Calculated properties

We ran r2SCAN meta-GGA on CoNi6Sb (P4/mmm) and found that its bulk modulus is 196 GPa.

We ran r2SCAN meta-GGA on sodium orthothioborate (Na3BS3) (C2/c, monoclinic) and found that its specific heat at constant volume at 298 K is 0.855 kJ/(kg K).

We ran r2SCAN meta-GGA on La8NiRh2C (P2/m) and found that its Rh 4d orbital occupancy per atom is 8.3, its centroid of the occupied Rh 4d PDOS (E_F = 0) is -2.86 eV, its C 2p orbital occupancy per atom is 3.1 and its centroid of the occupied C 2p PDOS (E_F = 0) is -1.83 eV.

We ran HSE06 hybrid DFT on the silver zinc chromium selenide AgZnCr4Se8 (F-43m, cubic) and found that its theoretical E_gap is 0.0 eV.

When ordered BaSrTiTe1.5Se2.5 (P1, triclinic) is calculated with r2SCAN meta-GGA (remark: doubtful), the orientationally averaged effective hole mass (harmonic average) is 1.018 mₑ.

We ran r²SCAN+rVV10 on the calcium tin sulfide CaSnS3 (P21/c, monoclinic) and found that its mean net atomic charge of Ca from Bader analysis is 1.56 e, its mean net atomic charge of Sn from Bader analysis is 1.60 e and its mean net atomic charge of S from Bader analysis is -1.06 e.

We ran r2SCAN meta-GGA on the zirconium molybdenum boride ZrMoB3 (Cmcm, orthorhombic) and found that its absolute value of eQV_zz/h at the molybdenum nucleus is 3.69 MHz and its position of the highest-frequency peak in the molybdenum NQR spectrum is 1.02 MHz.

We ran r2SCAN meta-GGA on Y4CuZn2Al intermetallic (R-3m, rhombohedral) and found that its unscreened free-carrier plasma energy ħω_p is 3.60 eV, its lowest-energy plasmon is 12.78 eV, its solar energy absorption of an opaque layer is 48 %, its daylight transmission at 10 nm thickness is 26 %, its bandwidth of hyperbolic dispersion is 0.00 eV and its absorptive part ε_2 of the interband dielectric function averaged from 800 to 2500 nm is 16.

We ran r2SCAN meta-GGA on the barium aluminum germanide BaAl3Ge (I4mm, tetragonal) and found that its real part of the dielectric function at 633 nm is 4.3 and its Im(ε) at 633 nm is 27.

We ran r²SCAN with HSE06 band edges on an O interstitial (O_{i}) in barium dititanate (BaTi2O5) (Pnma, orthorhombic) and found that its zero-phonon line for hole capture in charge state -2 is 2.69 eV, its lattice relaxation energy for hole capture by the -2 charge state is 1.33 eV, its mean energy of the phonons coupled to hole capture by a centre of charge -2 is 51 meV, its Huang–Rhys factor (lower bound) for hole capture in the -2 charge state is 26.2, its classical activation barrier to radiationless hole capture at a centre of charge -2 is 0.35 eV and its E_em (radiative h⁺ capture, initial charge -2) is 1.36 eV.

We ran r2SCAN meta-GGA on MnP-type chromium arsenide and found that its effective isotropic shear modulus μ is 67.6 GPa, its polycrystalline Young's modulus E is 166 GPa, its ν_iso is 0.231, its stiffness matrix element C11 is 183 GPa, its stiffness matrix element C12 is 69.6 GPa and its stiffness matrix element C13 is 69.8 GPa.

We ran HSE06 + SOC on the InxGa1−xAs (x = 0.25)–Al0.4375Ga0.5625As0.75Sb0.25 heterointerface on GaAs(001) and found that its conduction band offset of Al0.4375Ga0.5625As0.75Sb0.25 with respect to In0.25Ga0.75As is 0.574 eV, its valence band offset of In0.25Ga0.75As with respect to Al0.4375Ga0.5625As0.75Sb0.25 is -0.071 eV, its theoretical E_g(In0.25Ga0.75As) is 0.950 eV and its theoretical E_g(Al0.4375Ga0.5625As0.75Sb0.25) is 1.453 eV.